Task: estimate the DFT-HSE06 result for CaCl2-type PtO2.
Answer: lowest zone-center optical phonon frequency (negative if imaginary) 184.8 cm⁻¹

Q: What does DFT-HSE06 give for K substituting for Ba in BaRhIrSn2 in I-4m2 (1 in 5)?
A: The ΔE_sub is 1.53 eV.

Q: What does DFT-r2SCAN give for zinc tin fluoride (ZnSn2F6) in P21/c (at 300 K)?
A: The phonon frequency below which 50% of the heat is carried is 27 cm⁻¹ and the phonon frequency below which 90% of the heat is carried is 158 cm⁻¹.

Q: What does DFT-HSE06 give for Ca4SSe3 in P4/mmm?
A: The computed band gap Eg is 3.09 eV.

Q: What does DFT-r2SCAN give for a thin (100)-oriented layer of scandium aluminum germanide (ScAlGe) (about 8 Å thick (on the ordered crystal's own axes))?
A: The N(E) within ~0.2 eV of EF is 0.444 states/eV per atom.

Q: What does DFT-r2SCAN give for magnesium iron nickel antimonide (MgFe2Ni3Sb3) in P63mc?
A: The K0 is 86 GPa.

Q: What does HSE06+BSE give for mercury molybdenum oxide (HgMoO4) in C2/c (+2.4% biaxial strain in the (100) plane, other dimensions held)?
A: The Eb (lowest direct exciton) is 0.735 eV, the lowest bright exciton energy is 3.342 eV and the 589 nm refractive index with excitonic contributions included is 2.359.

Task: estimate the DFT-r2SCAN result for the Mg-Au-Zn compound Mg3Au4Zn4 in Immm.
Answer: C_abs/V of a small sphere in water (400–700 nm) 11 μm²/μm³ and C_abs/V of a small sphere in water (700–1350 nm) 2.1 μm²/μm³

Q: What does r2SCAN+rVV10 give for NH4Sn(C2O4)F in P21/c?
A: The V/N is 10.6 Å³ per atom.

Q: What does r2SCAN+rVV10 give for hexagonal Ru(0001)/cubic LuMg(111)?
A: The interface separation energy is 3.73 J/m^2, the shortest interatomic distance across the interface is 2.67 Å and the contact potential difference Φ(Ru) − Φ(LuMg) is 2.26 eV.

Q: What does DFT-HSE06 give for lithium strontium silver oxide (LiSr2AgO4) in P4/mmm (-3% uniaxial strain along [001]) (remark: without LO-TO splitting)?
A: The highest optical phonon frequency at Γ is 596 cm⁻¹.

Q: What does DFT-PBEsol give for NiAg4Sn in C2/m (on the lattice of PdAg4Sn)?
A: The N(E) within ~0.2 eV of EF is 0.442 states/eV per atom.

Q: What does DFT-PBEsol give for the Zn-Au-Al compound ZnAu2Al in P4/mmm?
A: The (ρλ)_ab is 9.662 10⁻¹⁶ Ω m² and the ρ0λ along c is 10.83 10⁻¹⁶ Ω m².

Task: estimate the DFT-r2SCAN result for titanium rhodium germanide (Ti2RhGe2) in C2/m.
Answer: absorptive part ε2 of the interband dielectric function averaged from 800 to 2500 nm 34

Task: estimate the DFT-r2SCAN result for the (100) surface of Ho-Zn compound HoZn3 in Pnma (Zn-terminated, with Zn beneath and, on the other side, Zn-terminated, with HoZn beneath).
Answer: average surface energy 1.37 J/m^2 and mean surface stress (fxx + fyy)/2 (tension positive) 0.6 N/m

Q: What does DFT-r2SCAN give for the Hf-Pd-Al compound HfPd5Al in P4/mmm?
A: The L* value is 81, the CIE a* is -1, the colour coordinate b* is -4 and the chroma C* is 4.

Q: What does r2SCAN with HSE06 band edges give for Mg-site Al (AlMg) in magnesium zinc oxide (MgZnO2) in R-3m?
A: The (0/+1) defect level below the bottom of the conduction band is 0.02 eV.

Q: What does r2SCAN+rVV10 give for lanthanum bismuth antimonide (La2BiSb) in R-3m?
A: The real relative permittivity (n² − k²) at 633 nm is 9.5 and the imaginary relative permittivity (2nk) at 633 nm is 9.2.

Task: estimate the r2SCAN+rVV10 with HSE06 band edges result for a Cd monovacancy (VCd) in mercury cadmium zinc selenide (Hg2Cd2ZnSe5) in I-4m2 (in the growth that favours it most) (remark: further charges may be stable).
Answer: E_form at the VBM (q = +2) 1.27 eV, E_form at the VBM (q = +1) 1.74 eV, E_form at the VBM (q = 0) 1.69 eV and E_form at the VBM (q = -2) 2.29 eV

Q: What does r2SCAN+U give for VP2O7 in P21 (at 600 K)?
A: The lattice contribution to the thermal conductivity along a within one grain of size 100 nm is 2.2 W/(m·K), the κL along b in a single 100 nm grain is 1.6 W/(m·K) and the c-axis lattice thermal conductivity of a single 100 nm grain is 1.8 W/(m·K).

Task: estimate the DFT-r2SCAN result for melt-quenched amorphous W70Si20P10 (remark: a learned potential made the glass; this method failed its lab check).
Answer: total thermal conductivity k (100 K) 1.78 W/(m·K), total thermal conductivity k (150 K) 2.54 W/(m·K), total thermal conductivity k (200 K) 3.27 W/(m·K), total thermal conductivity k (250 K) 3.99 W/(m·K), total thermal conductivity k (400 K) 6.15 W/(m·K) and total thermal conductivity k (500 K) 7.61 W/(m·K)

Task: estimate the DFT-HSE06 result for bismuth aluminum oxide (BiAlO3) in R3m.
Answer: computed lowest direct bandgap 4.13 eV and bandgap calculated with spin–orbit coupling (SOC) 3.67 eV

Q: What does r2SCANh give for Y11Ga20SbO48 in F222?
A: The computed band gap Eg is 3.77 eV.

Task: estimate the r2SCAN+U result for Sm2CuFeO6 in P21/c.
Answer: K0 182 GPa

Q: What does DFT-r2SCAN give for potassium copper selenide (KCuSe) in P63/mmc?
A: The Fröhlich coupling constant α for electrons is 0.502, the conduction-band polaron binding energy is 11 meV, the electron polaron mass is 0.13 m0, the hole polaron coupling constant (Froehlich alpha) is 0.976 and the hole-polaron binding energy Eb is 22 meV.

Task: estimate the r2SCAN with hybrid band edges result for amorphous Si0.8Ga0.2O1.9 on GaN (remark: a learned potential made the glass).
Answer: hole barrier height 2.224 eV

Q: What does DFT-r2SCAN give for TlAgMgCdSe4 in I-4?
A: The total magnetic moment per atom is 0.00 Bohr magnetons per atom.

Task: estimate the HSE06 + spin-orbit coupling result for hole carriers in tetragonal AgGaS2.
Answer: absolute Seebeck coefficient S(T = 300 K) at doping level N = 1e+18 cm⁻³ 534 uV/K, absolute Seebeck coefficient S(T = 300 K) at doping level N = 1e+19 cm⁻³ 342 uV/K, absolute Seebeck coefficient S(T = 300 K) at doping level N = 1e+20 cm⁻³ 188 uV/K and absolute Seebeck coefficient S(T = 300 K) at doping level N = 1e+21 cm⁻³ 88 uV/K

Task: estimate the MACE-MPA-0 (machine-learned potential) result for YSc2ZrSb2 in I4mm.
Answer: K0 74 GPa

Task: estimate the DFT-r2SCAN result for TlCuHfSeS2 in Cmcm.
Answer: ΔEf -1.10 eV atom⁻¹

Task: estimate the DFT-r2SCAN result for the Sc-Hf-Zr compound Sc4Hf2Zr in Immm.
Answer: closest Hf–Hf contact distance 2.81 Å, shortest Sc–Hf distance 2.92 Å, closest Sc–Sc contact distance 3.20 Å and closest Zr–Zr contact distance 3.20 Å

Task: estimate the r2SCAN and r2SCAN+rVV10 result for Ag2WSe4 in I-42m (remark: signs depend on the cell's orientation).
Answer: lattice contribution to the linear electro-optic coefficient r41 0.64 pm/V and lattice contribution to the linear electro-optic coefficient r63 0.48 pm/V